DFT results

Q: What does mTASK give for SnSi6C3Ge4 in Imm2, no. 44?
A: The average DOS within approximately ±0.4 eV of the Fermi level is 0.101 states/eV per atom.

Q: What does r2SCAN give for the 155Gd Mössbauer spectrum of Sr2GdRuO6 in I4/m, no. 87?
A: The gadolinium isomer shift δIS (rel. to source in SmPd3 matrix) is 0.42 mm/s, the Gd quadrupole coupling constant is -0.19 mm/s, the electric field gradient Vzz at Gd is -0.42 ×10²¹ V/m² and the asymmetry parameter of the electric field gradient at Gd is 0.00.

Task: estimate the r2SCAN result for SrGa2Si2 in P-3m1, no. 164.
Answer: D(EF) 0.16 per eV per atom

Task: estimate the r2SCAN result for FeRhPt in Cmcm.
Answer: stiffness matrix element C44 112 GPa, stiffness matrix element C55 140 GPa and stiffness matrix element C66 107 GPa

Q: What does r2SCAN+rVV10 give for Mo(110)/Mo2N(100) (anti-anatase type)?
A: The work of separation (WoS) is 4.50 J/m^2, the W_adh (upper limit 2 × metal surface energy) is 4.50 J/m^2, the wetting angle is 70 deg and the interfacial separation is 2.22 angstrom.

Q: What does r2SCAN+rVV10 give for KNa2HfCl8 in P2/m, no. 10?
A: The hole effective mass along the a axis is 0.093 m0.

Task: estimate the r2SCAN result for KInO2 in P6_3/mmc, no. 194 (remark: without LO-TO splitting).
Answer: top zone-centre optical mode 515 cm^-1

Q: What does r2SCAN+rVV10 give for Li2PuBr6 in P-31c, no. 163?
A: The modulus of the Pu atomic spin moment with SO coupling is 3.82 Bohr magnetons and the net μ_spin (SOC) is 3.88 μB per formula unit.

Task: estimate the HSE06+D3 result for Bi4Sb2Se9 in P-1, no. 2.
Answer: computed bandgap 0.72 eV

Q: What does r2SCAN+U give for CaLa3Ti4O12 in Pm?
A: The average Bader charge of Ca is 1.61 e, the average Bader charge of La is 2.12 e, the average Bader charge of Ti is 2.13 e and the average Bader charge of O is -1.38 e.

Q: What does r2SCAN give for TmMgGa in P-62m, no. 189?
A: The electric field gradient Vzz at Mg is 0.32 ×10²¹ V/m², the asymmetry parameter of the electric field gradient at Mg is 0.90, the magnitude of e²qQ/h at the Mg site is 1.54 MHz and the max. NQR freq. (Mg) is 0.414 MHz.

Q: What does r2SCAN give for Pd7SnP2 in I4/mmm, no. 139?
A: The G is 41.8 GPa, the tensile modulus is 116 GPa, the Poisson's ratio ν is 0.39, the mass density is 9.90 g cm⁻³, the bulk modulus −V(∂P/∂V) is 169 GPa and the A^U is 1.1.

Q: What does HSE06 give for PbMg2CdZn2Se6 in Cm, no. 8?
A: The computed bandgap is 2.21 eV.

Q: What does r2SCAN give for ZnGe13Si17P in P1?
A: The electric field gradient Vzz at Zn is 1.61 ×10²¹ V/m², the asymmetry parameter of the electric field gradient at Zn is 0.88, the magnitude of e²qQ/h at the Zn site is 4.74 MHz, the max. NQR freq. (Zn) is 1.28 MHz, the electric field gradient Vzz at P is -6.11 ×10²¹ V/m² and the asymmetry parameter of the electric field gradient at P is 0.17.

Q: What does r2SCAN+rVV10 give for CsK3Na2Bi2 in P3m1, no. 156?
A: The avg. Bader vol. (Cs) is 45.6 Å^3, the avg. Bader vol. (K) is 27.0 Å^3, the avg. Bader vol. (Na) is 14.8 Å^3 and the avg. Bader vol. (Bi) is 84.3 Å^3.

Task: estimate the r2SCAN+rVV10 result for a-Hf0.77Si0.15Zr0.08O0.96N0.69 (remark: a learned potential made the glass).
Answer: ρ 8.63 g cm⁻³

Task: estimate the r2SCAN+SOC result for electrons in silver titanate in C2/c, no. 15.
Answer: absolute Seebeck coefficient S(T = 600 K) at doping level N = 1e+18 cm⁻³ -629 μV K⁻¹, absolute Seebeck coefficient S(T = 600 K) at doping level N = 1e+19 cm⁻³ -431 μV K⁻¹, absolute Seebeck coefficient S(T = 600 K) at doping level N = 1e+20 cm⁻³ -239 μV K⁻¹ and absolute Seebeck coefficient S(T = 600 K) at doping level N = 1e+21 cm⁻³ -72 μV K⁻¹

Q: What does r2SCAN+rVV10 give for C21H14O2S in P2_1, no. 4?
A: The hull distance is 199 meV/atom, the atomisation energy per atom is 5.41 eV atom⁻¹ and the mass density is 1.44 g cm⁻³.

Task: estimate the AFQMC on cohesion (against r2SCAN) result for yttrium niobate in P2/c, no. 13.
Answer: change in cohesive energy on going from DFT to auxiliary-field QMC 0.11 eV atom⁻¹

Q: What does r2SCAN give for YScAl2 in P4/mmm, no. 123?
A: The ε″ (interband, 0.5 eV) is 7.7, the ε″ (interband, 0.75 eV) is 12, the ε″ (interband, 1 eV) is 18, the ε″ (interband, 1.25 eV) is 26, the ε″ (interband, 1.5 eV) is 41 and the ε″ (interband, 2 eV) is 29.

Q: What does r2SCAN+rVV10 give for K2U2TiSe6 in C2/m, no. 12?
A: The density of states at the Fermi level with spin-orbit coupling is 0.23 per eV per atom.

Q: What does PET-OMat-S (machine-learned potential) give for Zn4SeS2Te in Cm, no. 8 (+3.6% uniaxial strain parallel to [100])?
A: The wavenumber of the lowest-lying optical phonon at the Brillouin zone centre (negative if imaginary) is 46.95 cm^-1.

Q: What does HISS give for gadolinium scandate in Pnma, no. 62?
A: The wavenumber of the lowest-lying optical phonon at the Brillouin zone centre (negative if imaginary) is 85.96 cm^-1.

Task: estimate the r2SCAN result for Sr2AlGe3 in Pnma, no. 62.
Answer: D(EF) 0.21 per eV per atom

Task: estimate the r2SCAN result for MnPd4Al5 in P4/mmm.
Answer: G 54.8 GPa, tensile modulus 146 GPa, Poisson's ratio ν 0.34, mass density 7.20 g cm⁻³, bulk modulus −V(∂P/∂V) 148 GPa and A^U 3.0

Q: What does r2SCAN+U give for CuMgNi2O4 in I4/mcm, no. 140?
A: The formation enthalpy is -1.56 eV atom⁻¹.

Task: estimate the r2SCAN+U result for Fe2RhBO6 in P2_1/c, no. 14.
Answer: magnetic moment 0.00 μ_B/atom

Q: What does r2SCAN give for Hf2Ni3IrSi4 in P-4m2, no. 115?
A: The formation enthalpy is -0.81 eV atom⁻¹.

Q: What does r2SCAN give for Ca2AgZn3 in Fmmm, no. 69?
A: The real part ε1 of the complex permittivity for 633 nm light is -13 and the ε2 at 633 nm is 7.1.

Task: estimate the HSE06 result for CuSc4AlTe8 in P-42m, no. 111 (lattice fixed to that of CuIn4AlTe8).
Answer: wavenumber of the lowest-lying optical phonon at the Brillouin zone centre (negative if imaginary) 14.32 cm^-1

Task: estimate the r2SCAN result for SrCaCu2Sb2 in P-3m1, no. 164.
Answer: average Bader charge of Sr 1.42 e, average Bader charge of Ca 1.43 e, average Bader charge of Cu -0.27 e and average Bader charge of Sb -1.16 e

Q: What does r2SCAN give for BaLaB12 in Fm-3m, no. 225?
A: The ε″ (interband, 0.5 eV) is 23, the ε″ (interband, 0.75 eV) is 4.0, the ε″ (interband, 1 eV) is 1.4, the ε″ (interband, 1.25 eV) is 0.69, the ε″ (interband, 1.5 eV) is 0.44 and the ε″ (interband, 2 eV) is 1.2.